Calculated properties

| Formula | Symmetry | Method | Calculated smallest direct gap [eV] |
|---|---|---|---|
| AgScTe$_2$ | P$\bar{4}$m2 | DFT-HSE06 | 2.613 |